Simulation summary

[r2SCAN] rhombohedral GaAl3Sb3As (No. 160): volume of the unit cell (hexagonal axes) = 662.9 Å³, number of formula units Z = 3
[r2SCAN] xenotime-type ScAsO4: volume of the unit cell = 276.7 Å³, number of atoms in the cell = 24